DFT results

| compound | space group | case | method | δIS (Sn, rel. to CaSnO₃ or SnO₂) [mm/s] | Mössbauer quadrupole splitting of tin [mm/s] | principal component of the electric field gradient at the tin site [×10²¹ V/m²] | tin electric field gradient (EFG) asymmetry parameter |
|---|---|---|---|---|---|---|---|
| RhPd14Sn | Amm2 | 119Sn Mössbauer spectrum | r²SCAN | 1.43 | 0.22 | -2.51 | 0.70 |
| Na2PuSnTe4 | P2/m | 119Sn Mössbauer spectrum | r2SCAN+rVV10 | 2.92 | -0.16 | 1.90 | 0.13 |
| Sn₂TeAt₂ | #166 | 119Sn Mössbauer resonance | r2SCAN+rVV10 | 3.74 | -0.03 | 0.41 | 0.00 |
| Ag₃SnP₇ | #11 | 119Sn Mössbauer resonance | r²SCAN | 1.98 | 1.08 | -12.6 | 0.46 |
| stannic sulfide (SnS₂) | #122 | 119Sn Mössbauer resonance | r2SCAN+rVV10 | 1.32 | -0.08 | 1.02 | 0.00 |